With r2SCAN, we obtain for LaPd4CuZn2 (R-3m) a states at the Fermi level per eV per atom of its element (La 5d) of 0.98, a states at the Fermi level per eV per atom of its element (La 4f) of 0.097, a states at the Fermi level per eV per atom of its element (Pd 4d) of 0.16, a states at the Fermi level per eV per atom of its element (Cu 3d) of 0.13 and a states at the Fermi level per eV per atom of its element (Zn 3d) of 0.009.
Calculations on monoclinic La₂PdSn₂ (C2/m, no. 12) with r2SCAN yield a states at the Fermi level per eV per atom of its element (La 5d) of 0.84, a states at the Fermi level per eV per atom of its element (La 4f) of 0.060, a states at the Fermi level per eV per atom of its element (Pd 4d) of 0.18, a states at the Fermi level per eV per atom of its element (Sn 5s) of 0.014 and a states at the Fermi level per eV per atom of its element (Sn 5p) of 0.24.
Calculations on cubic La₅Rh₃Al₂ (I2₁3, no. 199) with r2SCAN yield a states at the Fermi level per eV per atom of its element (La 5d) of 1.08, a states at the Fermi level per eV per atom of its element (La 4f) of 0.12, a states at the Fermi level per eV per atom of its element (Rh 4d) of 0.38 and a states at the Fermi level per eV per atom of its element (Al 3p) of 0.68.
Calculations on trigonal Ca₃YAl₈ (P3m1, no. 156) with r2SCAN yield a states at the Fermi level per eV per atom of its element (Ca 3d) of 0.47, a states at the Fermi level per eV per atom of its element (Y 4d) of 0.90 and a states at the Fermi level per eV per atom of its element (Al 3p) of 0.34.
With r2SCAN, we obtain for YIr3B2 (P6/mmm) a states at the Fermi level per eV per atom of its element (Y 4d) of 0.20, a states at the Fermi level per eV per atom of its element (Ir 5d) of 0.36 and a states at the Fermi level per eV per atom of its element (B 2p) of 0.14.
With r²SCAN+rVV10, we obtain for triclinic Ba₈Pd₂As (P1̄, no. 2) a states at the Fermi level per eV per atom of its element (Ba 5d) of 0.57, a states at the Fermi level per eV per atom of its element (Pd 4d) of 0.060, a states at the Fermi level per eV per atom of its element (As 4s) of 0.015 and a states at the Fermi level per eV per atom of its element (As 4p) of 0.25.
With r2SCAN, we obtain for rhombohedral PdPt₂Cu (R3̄m, no. 166) a states at the Fermi level per eV per atom of its element (Pd 4d) of 1.27, a states at the Fermi level per eV per atom of its element (Pt 5d) of 0.99 and a states at the Fermi level per eV per atom of its element (Cu 3d) of 0.38.
With r2SCAN, we obtain for trigonal CsCd₂F₆ (P3̄1m, no. 162) a states at the Fermi level per eV per atom of its element (Cd 4d) of 0.42 and a states at the Fermi level per eV per atom of its element (F 2p) of 0.57.
With r2SCAN, we obtain for orthorhombic Y₄Cu₅As₈ (Amm2, no. 38) a states at the Fermi level per eV per atom of its element (Y 4d) of 0.089, a states at the Fermi level per eV per atom of its element (Cu 3d) of 0.063, a states at the Fermi level per eV per atom of its element (As 4s) of 0.015 and a states at the Fermi level per eV per atom of its element (As 4p) of 0.17.
Calculations on tetragonal AgSn₄ (P4/nbm, no. 125) with r2SCAN yield a states at the Fermi level per eV per atom of its element (Ag 4d) of 0.080, a states at the Fermi level per eV per atom of its element (Sn 5s) of 0.10 and a states at the Fermi level per eV per atom of its element (Sn 5p) of 0.46.
Calculations on Ni2PdTe2 (C2/c) with r2SCAN yield a states at the Fermi level per eV per atom of its element (Ni 3d) of 0.77, a states at the Fermi level per eV per atom of its element (Pd 4d) of 0.40, a states at the Fermi level per eV per atom of its element (Te 5s) of 0.038 and a states at the Fermi level per eV per atom of its element (Te 5p) of 0.47.
With r2SCAN, we obtain for monoclinic RhAu₂Zn₆ (C2/m, no. 12) a states at the Fermi level per eV per atom of its element (Rh 4d) of 0.42, a states at the Fermi level per eV per atom of its element (Au 5d) of 0.043 and a states at the Fermi level per eV per atom of its element (Zn 3d) of 0.006.
With r2SCAN, we obtain for orthorhombic Sc₆Cu₅Zn (Cmmm, no. 65) a states at the Fermi level per eV per atom of its element (Sc 3d) of 0.76, a states at the Fermi level per eV per atom of its element (Cu 3d) of 0.097 and a states at the Fermi level per eV per atom of its element (Zn 3d) of 0.014.
Calculations on hexagonal AgAu₃Zn₅ (P6₃/mcm, no. 193) with r2SCAN yield a states at the Fermi level per eV per atom of its element (Ag 4d) of 0.025, a states at the Fermi level per eV per atom of its element (Au 5d) of 0.038 and a states at the Fermi level per eV per atom of its element (Zn 3d) of 0.004.
With r2SCAN, we obtain for Mg2Pt9Ga (P4/mmm) a states at the Fermi level per eV per atom of its element (Pt 5d) of 0.85, a states at the Fermi level per eV per atom of its element (Ga 4s) of 0.12 and a states at the Fermi level per eV per atom of its element (Ga 4p) of 0.15.
Calculations on orthorhombic LaAu₂As₂ (Cmcm, no. 63) with r2SCAN yield a states at the Fermi level per eV per atom of its element (La 5d) of 0.28, a states at the Fermi level per eV per atom of its element (La 4f) of 0.079, a states at the Fermi level per eV per atom of its element (Au 5d) of 0.12, a states at the Fermi level per eV per atom of its element (As 4s) of 0.025 and a states at the Fermi level per eV per atom of its element (As 4p) of 0.37.
Calculations on tetragonal La₂Cu₃AuAl₄ (P4̄m2, no. 115) with r2SCAN yield a states at the Fermi level per eV per atom of its element (La 5d) of 1.32, a states at the Fermi level per eV per atom of its element (La 4f) of 0.081, a states at the Fermi level per eV per atom of its element (Cu 3d) of 0.14, a states at the Fermi level per eV per atom of its element (Au 5d) of 0.13 and a states at the Fermi level per eV per atom of its element (Al 3p) of 0.58.
Calculations on orthorhombic MgAg₄ (Immm, no. 71) with r2SCAN yield a states at the Fermi level per eV per atom of its element (Ag 4d) of 0.034.
With r2SCAN, we obtain for HfZrC2 (R-3m) a states at the Fermi level per eV per atom of its element (Hf 5d) of 0.071, a states at the Fermi level per eV per atom of its element (Zr 4d) of 0.084 and a states at the Fermi level per eV per atom of its element (C 2p) of 0.16.
With r2SCAN, we obtain for orthorhombic Pt₂InGe (Pbcm, no. 57) a states at the Fermi level per eV per atom of its element (Pt 5d) of 0.21, a states at the Fermi level per eV per atom of its element (In 5s) of 0.087, a states at the Fermi level per eV per atom of its element (In 5p) of 0.31, a states at the Fermi level per eV per atom of its element (Ge 4s) of 0.068 and a states at the Fermi level per eV per atom of its element (Ge 4p) of 0.36.
With r2SCAN, we obtain for rhombohedral BaRh₂Ga (R3̄m, no. 166) a states at the Fermi level per eV per atom of its element (Ba 5d) of 0.26, a states at the Fermi level per eV per atom of its element (Rh 4d) of 1.09, a states at the Fermi level per eV per atom of its element (Ga 4s) of 0.036 and a states at the Fermi level per eV per atom of its element (Ga 4p) of 0.45.
With r2SCAN, we obtain for hexagonal Zr₂Rh₃Ge (P6₃/mmc, no. 194) a states at the Fermi level per eV per atom of its element (Zr 4d) of 0.77, a states at the Fermi level per eV per atom of its element (Rh 4d) of 0.40, a states at the Fermi level per eV per atom of its element (Ge 4s) of 0.023 and a states at the Fermi level per eV per atom of its element (Ge 4p) of 0.35.
With r²SCAN+rVV10, we obtain for BaNbS4 (C2/c) a states at the Fermi level per eV per atom of its element (Ba 5d) of 0.037, a states at the Fermi level per eV per atom of its element (Nb 4d) of 0.91 and a states at the Fermi level per eV per atom of its element (S 3p) of 0.10.
With r2SCAN, we obtain for orthorhombic LaNi₂ZnAl₄ (Immm, no. 71) a states at the Fermi level per eV per atom of its element (La 5d) of 0.46, a states at the Fermi level per eV per atom of its element (La 4f) of 0.078, a states at the Fermi level per eV per atom of its element (Ni 3d) of 0.36, a states at the Fermi level per eV per atom of its element (Zn 3d) of 0.012 and a states at the Fermi level per eV per atom of its element (Al 3p) of 0.30.